First-principles data

crystal & space group & case & theory & remark & result \\
\hline
BaAu$_{2}$Se$_{2}$ & I4$_{1}$/amd & hole transport & HSE06 + SOC & - & 300 K Seebeck coefficient when doped to 1e+18 carriers per cubic centimeter 552 μV K⁻¹; 300 K Seebeck coefficient when doped to 1e+19 carriers per cubic centimeter 356 μV K⁻¹; 300 K Seebeck coefficient when doped to 1e+20 carriers per cubic centimeter 174 μV K⁻¹; 300 K Seebeck coefficient when doped to 1e+21 carriers per cubic centimeter 47 μV K⁻¹ \\
Sr$_{6}$ZrO$_{8}$ & Fm-3m & Al at the Zr position (Al$_{\mathrm{Zr}}$) & r2SCAN with HSE06 band edges & further charges may be stable & (0/-) defect level above the top of the valence band 1.64 eV; (0/-) defect level below the bottom of the conduction band 3.66 eV \\
VPt$_{4}$Zn$_{3}$ & P4/mmm & - & r2SCAN & - & EFG tensor eigenvalue V$_{zz}$ for V 3.25 ×10²¹ V/m²; V quadrupolar coupling magnitude 4.09 MHz; max. NQR freq. (V) 0.874 MHz \\
KDySe4 & P4/nbm & - & HSE06 & 4f levels left out & computed smallest direct band-gap energy E$_{g}$,dir 2.20 eV; computed energy gap including spin-orbit interaction 1.20 eV \\
CsCd$_{4}$Bi$_{3}$ & P4/mmm & - & PET-MAD-S 1.6 (machine-learned potential) & - & formation energy per atom -0.2 eV per atom \\
lishizhenite (ZnFe$_{2}$(SO$_{4}$)$_{4}$·14H$_{2}$O) & - & - & r2SCAN+U+rVV10 & - & net spin moment 0.0 μB per atom \\
LaMgSn & P6$_{3}$/mmc & - & r2SCAN & - & cell volume per atom 28 Å³/atom \\
NbS$_{3}$ & P2$_{1}$/m & - & r2SCAN+rVV10 & - & mean interband ε″ (800–2500 nm) 5.7 \\